At the r2SCAN level, Gd2OS2 (P21/c, monoclinic) (calculated at 600 K) shows a cutoff frequency for 50% of the phonon heat transport in 100 nm grains of 52 1/cm and a cutoff frequency for 90% of the phonon heat transport in 100 nm grains of 153 1/cm.

At the r2SCAN level, Sr2Sn (Pnma, orthorhombic) (calculated at 600 K) shows a cutoff frequency for 50% of the phonon heat transport in 100 nm grains of 37 1/cm and a cutoff frequency for 90% of the phonon heat transport in 100 nm grains of 92 1/cm.

At the r2SCAN+U level, spinel CoRh2O4 (calculated at 600 K) shows a cutoff frequency for 50% of the phonon heat transport in 100 nm grains of 116 1/cm and a cutoff frequency for 90% of the phonon heat transport in 100 nm grains of 240 1/cm.

According to r2SCAN, TiFeIrGa (F-43m, cubic) (calculated at 300 K) has a cutoff frequency for 50% of the phonon heat transport in 100 nm grains of 98 1/cm and a cutoff frequency for 90% of the phonon heat transport in 100 nm grains of 221 1/cm.

According to r2SCAN+U, ScIn2CrO6 (R3, rhombohedral) (calculated at 600 K) has a cutoff frequency for 50% of the phonon heat transport in 100 nm grains of 83 1/cm and a cutoff frequency for 90% of the phonon heat transport in 100 nm grains of 237 1/cm.

According to r2SCAN+rVV10, ordered AlSb0.5P0.5 (I-42d, tetragonal) (calculated at 300 K) has a cutoff frequency for 50% of the phonon heat transport in 100 nm grains of 74 1/cm and a cutoff frequency for 90% of the phonon heat transport in 100 nm grains of 186 1/cm.

At the r2SCAN+U level, Ba3Mn2ScO9 (P63/mmc, hexagonal) (calculated at 600 K) shows a cutoff frequency for 50% of the phonon heat transport in 100 nm grains of 60 1/cm and a cutoff frequency for 90% of the phonon heat transport in 100 nm grains of 231 1/cm.

According to r2SCAN, Mg8B5N10I (Imma, orthorhombic) (calculated at 300 K) has a cutoff frequency for 50% of the phonon heat transport in 100 nm grains of 114 1/cm and a cutoff frequency for 90% of the phonon heat transport in 100 nm grains of 290 1/cm.

At the r2SCAN level, ordered ZnSn0.5Si0.5N2 (I-4, tetragonal) (calculated at 600 K) shows a cutoff frequency for 50% of the phonon heat transport in 100 nm grains of 93 1/cm and a cutoff frequency for 90% of the phonon heat transport in 100 nm grains of 148 1/cm.

At the r2SCAN+U level, triple perovskite Ba3CoTa2O9 (calculated at 600 K) shows a cutoff frequency for 50% of the phonon heat transport in 100 nm grains of 83 1/cm and a cutoff frequency for 90% of the phonon heat transport in 100 nm grains of 348 1/cm.

At the r2SCAN level, Cd2UO5 (C2/c, monoclinic) (calculated at 300 K) shows a cutoff frequency for 50% of the phonon heat transport in 100 nm grains of 64 1/cm and a cutoff frequency for 90% of the phonon heat transport in 100 nm grains of 523 1/cm.

At the r2SCAN level, Ca3GeN3 (R-3, rhombohedral) (calculated at 600 K) shows a cutoff frequency for 50% of the phonon heat transport in 100 nm grains of 82 1/cm and a cutoff frequency for 90% of the phonon heat transport in 100 nm grains of 209 1/cm.